Simulation summary

formula  symmetry  theory  remark  result
CuSb2  Pnnm, orthorhombic  HSE  -  conventional cell volume 138.5 Å³; number of formula units Z 2
hafnium carbide  P6_3/mmc, hexagonal  rVV10  -  conventional cell volume 60.40 Å³; number of atoms in the cell 4
beryllium silicon nitride  R3m, rhombohedral  r²SCAN  -  conventional cell volume (hexagonal axes) 100.8 Å³; number of formula units Z 3; volume per atom 8.400 Å³
Pt5Al3  Cmmm  EAM (force field)  doubtful: it relaxed to a cell whose proportions differ from the given one's by over 8%  conventional cell volume 240.8 Å³; number of atoms in the cell 16